Computed values

[PBEsol] Ca3PdCu in P21/m, (010) surface, 8.3 Å film: surface energy = 0.80 J/m²
[r2SCAN] SrPt3Al2(10-10) in P6/mmm, outermost layer half a plane of SrPt, subsurface Al: surface energy = 1.54 J/m²